Computed values

hexagonal Pt₃Ni₂Y (space group P6/mmm) by r2SCAN -> reflectance at 450 nm 60 %, reflectance at 550 nm 62 %, reflectance at 633 nm 65 %, reflectance at 650 nm 66 %
cubic CuEu (space group Pm-3m) by r2SCAN -> reflectance at 450 nm 46 %, reflectance at 550 nm 42 %, reflectance at 633 nm 33 %, reflectance at 650 nm 32 %
tetragonal Al₅RhNi₄ (space group P4/mmm) by r2SCAN -> reflectance at 450 nm 43 %, reflectance at 550 nm 36 %, reflectance at 633 nm 42 %, reflectance at 650 nm 46 %
orthorhombic RhYH₃ (space group Cmcm) by r2SCAN -> reflectance at 450 nm 33 %, reflectance at 550 nm 50 %, reflectance at 633 nm 57 %, reflectance at 650 nm 57 %
tetragonal AuRuSr₂N (space group P4/mmm) by r2SCAN -> reflectance at 450 nm 42 %, reflectance at 550 nm 51 %, reflectance at 633 nm 55 %, reflectance at 650 nm 56 %
orthorhombic Bi₃AgBa (space group Pmn2₁) by r2SCAN+rVV10 -> reflectance at 450 nm 49 %, reflectance at 550 nm 52 %, reflectance at 633 nm 55 %, reflectance at 650 nm 55 %
Y3AsSe2 (space group P-3m1) by r2SCAN -> reflectance at 450 nm 20 %, reflectance at 550 nm 10 %, reflectance at 633 nm 17 %, reflectance at 650 nm 28 %
monoclinic Zn₂Ca₃Sb₄ (space group C2/m) by r2SCAN+rVV10 -> reflectance at 450 nm 47 %, reflectance at 550 nm 44 %, reflectance at 633 nm 40 %, reflectance at 650 nm 39 %
monoclinic Zn₂AgMg₂ (space group C2/c) by r2SCAN -> reflectance at 450 nm 80 %, reflectance at 550 nm 78 %, reflectance at 633 nm 78 %, reflectance at 650 nm 77 %
tetragonal Bi₂Sc₂Ca₂P (space group I4/mmm) by r2SCAN+rVV10 -> reflectance at 450 nm 45 %, reflectance at 550 nm 37 %, reflectance at 633 nm 39 %, reflectance at 650 nm 40 %
SrAu2InGa (space group P4/nmm) by r2SCAN -> reflectance at 450 nm 66 %, reflectance at 550 nm 71 %, reflectance at 633 nm 72 %, reflectance at 650 nm 73 %
tetragonal GaRhMg₂Sr (space group P4/mmm) by r2SCAN -> reflectance at 450 nm 46 %, reflectance at 550 nm 40 %, reflectance at 633 nm 37 %, reflectance at 650 nm 37 %
tetragonal Bi₄La₅Sb (space group I4/m) by r2SCAN+rVV10 -> reflectance at 450 nm 39 %, reflectance at 550 nm 38 %, reflectance at 633 nm 36 %, reflectance at 650 nm 36 %
monoclinic SnNb₄Ta (space group C2/m) by r2SCAN -> reflectance at 450 nm 51 %, reflectance at 550 nm 56 %, reflectance at 633 nm 56 %, reflectance at 650 nm 56 %
tetragonal Zn₃RhSc₄ (space group P4/mmm) by r2SCAN -> reflectance at 450 nm 42 %, reflectance at 550 nm 45 %, reflectance at 633 nm 50 %, reflectance at 650 nm 52 %
tetragonal Au₂CuMn (space group P4/mmm) by r2SCAN -> reflectance at 450 nm 44 %, reflectance at 550 nm 53 %, reflectance at 633 nm 62 %, reflectance at 650 nm 65 %
orthorhombic Ga₂InMg (space group Cmcm) by r2SCAN -> reflectance at 450 nm 81 %, reflectance at 550 nm 79 %, reflectance at 633 nm 76 %, reflectance at 650 nm 75 %
full-Heusler SnTiPd₂ by r2SCAN -> reflectance at 450 nm 44 %, reflectance at 550 nm 51 %, reflectance at 633 nm 44 %, reflectance at 650 nm 43 %
orthorhombic Ga₅AuCa₆ (space group Cmmm) by r2SCAN -> reflectance at 450 nm 53 %, reflectance at 550 nm 65 %, reflectance at 633 nm 68 %, reflectance at 650 nm 69 %
rhombohedral GaPd₄Sc₂Ca (space group R-3m) by r2SCAN -> reflectance at 450 nm 37 %, reflectance at 550 nm 43 %, reflectance at 633 nm 46 %, reflectance at 650 nm 49 %
orthorhombic InTiZr₃ (space group Cmcm) by r2SCAN -> reflectance at 450 nm 53 %, reflectance at 550 nm 56 %, reflectance at 633 nm 59 %, reflectance at 650 nm 60 %
hexagonal RuZr₅Sb₃ (space group P6₃/mcm) by r2SCAN -> reflectance at 450 nm 51 %, reflectance at 550 nm 53 %, reflectance at 633 nm 53 %, reflectance at 650 nm 53 %